[phonons at Γ and the response to a field (r2SCAN)] LaRuH₅ (lanthanum ruthenium hydride) (Immm, #71): relative permittivity ε_r (static, AMSET input) = 29.6, effective polar optical phonon energy ħω_po = 33 meV
[phonons at Γ and the response to a field (r2SCAN)] sulvanite-type copper tantalum selenide (P-43m, #215), temperature: 300, bands: hse06, carriers: electrons, doping: 19: relative permittivity ε_r (static, AMSET input) = 6.8, effective polar optical phonon energy ħω_po = 31 meV
[phonons at Γ and the response to a field (r2SCAN)] Cu₂MgSiS₄ (Pmn2₁, #31): relative permittivity ε_r (static, AMSET input) = 8.0, effective polar optical phonon energy ħω_po = 44 meV
[phonons at Γ and the response to a field (r2SCAN+rVV10)] PbGeTe₂ (R3m, #160), temperature: 600, carriers: holes, doping: 19: relative permittivity ε_r (static, AMSET input) = 205.5, effective polar optical phonon energy ħω_po = 17 meV
[phonons at Γ and the response to a field (r2SCAN+D4)] orthorhombic dibismuth triselenide (Pnma, #62), temperature: 300, bands: hse06, carriers: electrons, doping: 19: relative permittivity ε_r (static, AMSET input) = 66.5, effective polar optical phonon energy ħω_po = 17 meV
[phonons at Γ and the response to a field (r2SCAN)] tellurium(IV) oxide (P2₁/c, #14), temperature: 300, bands: hse06, carriers: holes, doping: 19: relative permittivity ε_r (static, AMSET input) = 15.7, effective polar optical phonon energy ħω_po = 49 meV
[phonons at Γ and the response to a field (r2SCAN+rVV10)] cinnabar mercury(II) telluride (P3₁21, #152), temperature: 300, carriers: electrons, doping: 19: relative permittivity ε_r (static, AMSET input) = 32.7, effective polar optical phonon energy ħω_po = 9 meV
[phonons at Γ and the response to a field (r2SCAN+rVV10)] 2H-plumbous iodide, temperature: 300, bands: hse06, carriers: electrons, doping: 19: relative permittivity ε_r (static, AMSET input) = 16.6, effective polar optical phonon energy ħω_po = 14 meV